Calculated properties

* Mn2Ni9As (P4/mmm): DFT-r2SCAN electrons per atom (filled shells, Mn 3d) 5.7, band centre from the Fermi level (filled shells, Mn 3d) -2.65 eV, electrons per atom (filled shells, Ni 3d) 8.8, band centre from the Fermi level (filled shells, Ni 3d) -2.19 eV, electrons per atom (filled shells, As 4s) 1.7, band centre from the Fermi level (filled shells, As 4s) -12.57 eV
* CdIrAsO6 (P-31c): DFT-r2SCAN electrons per atom (filled shells, As 4p) 1.1, band centre from the Fermi level (filled shells, As 4p) -6.83 eV, electrons per atom (filled shells, O 2p) 4.9, band centre from the Fermi level (filled shells, O 2p) -4.30 eV
* triclinic C₁₄H₂₀O₄ (P-1, triclinic): r2SCAN+rVV10 electrons per atom (filled shells, C 2p) 2.8, band centre from the valence band top (filled shells, C 2p) -4.50 eV, electrons per atom (filled shells, H 1s) 0.7, band centre from the valence band top (filled shells, H 1s) -4.92 eV, electrons per atom (filled shells, O 2p) 4.6, band centre from the valence band top (filled shells, O 2p) -3.71 eV
* orthorhombic MnKF₃ (Imma, orthorhombic): r2SCAN+U electrons per atom (filled shells, K 3p) 6.0, band centre from the valence band top (filled shells, K 3p) -12.40 eV, electrons per atom (filled shells, Mn 3d) 5.2, band centre from the valence band top (filled shells, Mn 3d) -1.56 eV, electrons per atom (filled shells, F 2p) 5.8, band centre from the valence band top (filled shells, F 2p) -4.12 eV
* Ca2AgAu4Ga3 (P-4m2): DFT-r2SCAN electrons per atom (filled shells, Ga 4p) 2.7, band centre from the Fermi level (filled shells, Ga 4p) -3.14 eV
* tetragonal ZnCuSrGe₂ (I-4m2, tetragonal): DFT-r2SCAN electrons per atom (filled shells, Cu 3d) 9.8, band centre from the Fermi level (filled shells, Cu 3d) -3.18 eV, electrons per atom (filled shells, Zn 3d) 10, band centre from the Fermi level (filled shells, Zn 3d) -7.74 eV, electrons per atom (filled shells, Ge 4s) 1.6, band centre from the Fermi level (filled shells, Ge 4s) -8.85 eV
* monoclinic CrOF (P2₁/m, monoclinic): r2SCAN+U electrons per atom (filled shells, Cr 3d) 4.0, band centre from the valence band top (filled shells, Cr 3d) -2.96 eV, electrons per atom (filled shells, O 2p) 5.0, band centre from the valence band top (filled shells, O 2p) -3.96 eV, electrons per atom (filled shells, F 2p) 5.6, band centre from the valence band top (filled shells, F 2p) -5.87 eV
* orthorhombic SnAg₂RaS₄ (I222, orthorhombic): r2SCAN+rVV10 electrons per atom (filled shells, Ag 4d) 9.8, band centre from the valence band top (filled shells, Ag 4d) -4.02 eV, electrons per atom (filled shells, Sn 5s) 1.2, band centre from the valence band top (filled shells, Sn 5s) -9.50 eV, electrons per atom (filled shells, Sn 5p) 2.0, electrons per atom (filled shells, S 3p) 4.9
* tetragonal RuLaAsN (P4/nmm, tetragonal): DFT-r2SCAN electrons per atom (filled shells, La 5d) 1.6, band centre from the Fermi level (filled shells, La 5d) -3.41 eV, electrons per atom (filled shells, La 4f) 0.2, band centre from the Fermi level (filled shells, La 4f) -2.47 eV, electrons per atom (filled shells, Ru 4d) 7.5, band centre from the Fermi level (filled shells, Ru 4d) -2.67 eV
* Ti7Cl16 (P21/c): r2SCAN+U electrons per atom (filled shells, Ti 3d) 2.6, band centre from the valence band top (filled shells, Ti 3d) -2.12 eV, electrons per atom (filled shells, Cl 3p) 5.5, band centre from the valence band top (filled shells, Cl 3p) -4.52 eV
* monoclinic Sn₂BiAgSe₄ (P2/m, monoclinic): r2SCAN+rVV10 electrons per atom (filled shells, Ag 4d) 9.9, band centre from the Fermi level (filled shells, Ag 4d) -3.78 eV, electrons per atom (filled shells, Bi 6s) 1.9, band centre from the Fermi level (filled shells, Bi 6s) -11.23 eV, electrons per atom (filled shells, Bi 6p) 2.4, electrons per atom (filled shells, Sn 5s) 1.9
* hexagonal Bi₂ZnSc₆ (P-62m, hexagonal): DFT-r2SCAN electrons per atom (filled shells, Sc 3d) 1.9, band centre from the Fermi level (filled shells, Sc 3d) -1.45 eV, electrons per atom (filled shells, Zn 3d) 9.9, band centre from the Fermi level (filled shells, Zn 3d) -7.06 eV, electrons per atom (filled shells, Bi 6s) 1.7, band centre from the Fermi level (filled shells, Bi 6s) -11.72 eV
* orthorhombic MnZrHf₂ (Cmcm, orthorhombic): DFT-r2SCAN electrons per atom (filled shells, Hf 5d) 3.1, band centre from the Fermi level (filled shells, Hf 5d) -1.68 eV, electrons per atom (filled shells, Zr 4d) 3.1, band centre from the Fermi level (filled shells, Zr 4d) -1.60 eV, electrons per atom (filled shells, Mn 3d) 5.6, band centre from the Fermi level (filled shells, Mn 3d) -2.76 eV
* TaWMo2 (Immm): DFT-r2SCAN electrons per atom (filled shells, Ta 5d) 3.9, band centre from the Fermi level (filled shells, Ta 5d) -2.50 eV, electrons per atom (filled shells, W 5d) 4.9, band centre from the Fermi level (filled shells, W 5d) -2.59 eV, electrons per atom (filled shells, Mo 4d) 5.2, band centre from the Fermi level (filled shells, Mo 4d) -2.60 eV
* LaMn3Ti4O12 (Im-3): r2SCAN+U electrons per atom (filled shells, La 5d) 1.1, band centre from the Fermi level (filled shells, La 5d) -5.97 eV, electrons per atom (filled shells, La 4f) 0.2, band centre from the Fermi level (filled shells, La 4f) -4.71 eV, electrons per atom (filled shells, Mn 3d) 5.1, band centre from the Fermi level (filled shells, Mn 3d) -4.90 eV
* LaCuTe2 (P21/c): r2SCAN+rVV10 electrons per atom (filled shells, La 5d) 2.0, electrons per atom (filled shells, La 4f) 0.2, band centre from the valence band top (filled shells, La 4f) -1.65 eV, electrons per atom (filled shells, Cu 3d) 9.8, band centre from the valence band top (filled shells, Cu 3d) -2.47 eV, electrons per atom (filled shells, Te 5s) 1.7
* trigonal LaAlP₂O₈ (P-3, trigonal): DFT-r2SCAN electrons per atom (filled shells, La 5d) 1.0, band centre from the valence band top (filled shells, La 5d) -2.67 eV, electrons per atom (filled shells, La 4f) 0.2, band centre from the valence band top (filled shells, La 4f) -1.53 eV, electrons per atom (filled shells, Al 3p) 0.7, band centre from the valence band top (filled shells, Al 3p) -5.62 eV
* monoclinic KCsTe₅ (Cm, monoclinic): r2SCAN+rVV10 electrons per atom (filled shells, Te 5p) 4.3, band centre from the valence band top (filled shells, Te 5p) -2.54 eV
* orthorhombic NbScAs (Pnma, orthorhombic): DFT-r2SCAN electrons per atom (filled shells, Sc 3d) 1.9, band centre from the Fermi level (filled shells, Sc 3d) -1.76 eV, electrons per atom (filled shells, Nb 4d) 4.4, band centre from the Fermi level (filled shells, Nb 4d) -1.99 eV, electrons per atom (filled shells, As 4s) 1.5, band centre from the Fermi level (filled shells, As 4s) -11.78 eV
* Ba2In7Ga (P-4m2): DFT-r2SCAN electrons per atom (filled shells, Ba 5p) 6.0, band centre from the Fermi level (filled shells, Ba 5p) -14.31 eV, electrons per atom (filled shells, In 5s) 1.1, band centre from the Fermi level (filled shells, In 5s) -5.80 eV, electrons per atom (filled shells, In 5p) 2.3, band centre from the Fermi level (filled shells, In 5p) -2.92 eV
* tetragonal CuPt₁₅Fe₄ (P4/mmm, tetragonal): DFT-r2SCAN electrons per atom (filled shells, Fe 3d) 6.3, band centre from the Fermi level (filled shells, Fe 3d) -4.19 eV, electrons per atom (filled shells, Pt 5d) 9.0, band centre from the Fermi level (filled shells, Pt 5d) -3.63 eV, electrons per atom (filled shells, Cu 3d) 9.7, band centre from the Fermi level (filled shells, Cu 3d) -2.25 eV
* Co2Se (Cmcm): r2SCAN+rVV10 electrons per atom (filled shells, Co 3d) 7.7, band centre from the Fermi level (filled shells, Co 3d) -2.54 eV, electrons per atom (filled shells, Se 4p) 4.5, band centre from the Fermi level (filled shells, Se 4p) -3.78 eV
* cubic Zn₁₃Mg (Fm-3c, cubic): DFT-r2SCAN electrons per atom (filled shells, Zn 3d) 10, band centre from the Fermi level (filled shells, Zn 3d) -8.12 eV
* SnHBr3 (P21/c): r2SCAN+rVV10 electrons per atom (filled shells, Sn 5s) 1.9, band centre from the valence band top (filled shells, Sn 5s) -4.78 eV, electrons per atom (filled shells, Sn 5p) 1.5, electrons per atom (filled shells, H 1s) 0.5, band centre from the valence band top (filled shells, H 1s) -5.50 eV, electrons per atom (filled shells, Br 4p) 5.3
* La2Zn3Ga4Sn (P-4m2): DFT-r2SCAN electrons per atom (filled shells, La 5d) 2.3, band centre from the Fermi level (filled shells, La 5d) -2.65 eV, electrons per atom (filled shells, La 4f) 0.2, band centre from the Fermi level (filled shells, La 4f) -1.57 eV, electrons per atom (filled shells, Zn 3d) 9.9, band centre from the Fermi level (filled shells, Zn 3d) -7.87 eV
* La5Co2Pd (I4/mcm): DFT-r2SCAN electrons per atom (filled shells, La 5d) 2.3, band centre from the Fermi level (filled shells, La 5d) -1.71 eV, electrons per atom (filled shells, La 4f) 0.2, band centre from the Fermi level (filled shells, La 4f) -1.28 eV, electrons per atom (filled shells, Co 3d) 7.9, band centre from the Fermi level (filled shells, Co 3d) -1.58 eV
* Mg2AgZnGa (P21/m): DFT-r2SCAN electrons per atom (filled shells, Ag 4d) 9.8, band centre from the Fermi level (filled shells, Ag 4d) -5.66 eV, electrons per atom (filled shells, Zn 3d) 10, band centre from the Fermi level (filled shells, Zn 3d) -7.82 eV, electrons per atom (filled shells, Ga 4s) 1.5, band centre from the Fermi level (filled shells, Ga 4s) -6.46 eV
* orthorhombic Zr₆AsSe₂ (Pnnm, orthorhombic): DFT-r2SCAN electrons per atom (filled shells, Zr 4d) 3.2, band centre from the Fermi level (filled shells, Zr 4d) -1.86 eV, electrons per atom (filled shells, As 4s) 1.5, band centre from the Fermi level (filled shells, As 4s) -11.92 eV, electrons per atom (filled shells, As 4p) 3.7, band centre from the Fermi level (filled shells, As 4p) -4.06 eV
* tetragonal Pt₇ZrGe₂ (I4/mmm, tetragonal): DFT-r2SCAN electrons per atom (filled shells, Ge 4p) 2.8, band centre from the Fermi level (filled shells, Ge 4p) -5.19 eV
* KCaZnBr5 (C2/c): r2SCAN+rVV10 electrons per atom (filled shells, K 3p) 6.0, band centre from the valence band top (filled shells, K 3p) -11.82 eV, electrons per atom (filled shells, Zn 3d) 10, band centre from the valence band top (filled shells, Zn 3d) -5.31 eV, electrons per atom (filled shells, Br 4p) 5.7, band centre from the valence band top (filled shells, Br 4p) -1.15 eV
* rhombohedral RhCsS₂ (R-3m, rhombohedral): DFT-r2SCAN electrons per atom (filled shells, Cs 5p) 5.9, band centre from the valence band top (filled shells, Cs 5p) -9.50 eV, electrons per atom (filled shells, Rh 4d) 7.9, band centre from the valence band top (filled shells, Rh 4d) -2.35 eV, electrons per atom (filled shells, S 3p) 4.7, band centre from the valence band top (filled shells, S 3p) -3.19 eV
* tetragonal Ag₂Sr₂SeSF₂ (P4mm, tetragonal): DFT-r2SCAN electrons per atom (filled shells, Ag 4d) 9.9, band centre from the valence band top (filled shells, Ag 4d) -3.55 eV, electrons per atom (filled shells, Se 4p) 5.1, band centre from the valence band top (filled shells, Se 4p) -2.08 eV, electrons per atom (filled shells, S 3p) 5.2, band centre from the valence band top (filled shells, S 3p) -2.34 eV